1. calcium thorium plutonium phosphide Ca$_3$Th$_2$PuP$_6$ in C2/m: r2SCAN+rVV10 electron band mass 5.50 m0
2. Mo$_2$WS$_3$Se$_3$ in P3m1, Bi atom occupying a Se lattice site (BiSe) (site 2 of 3), site fraction 1/12: MGGAC largest on-site spin moment 0.155 μB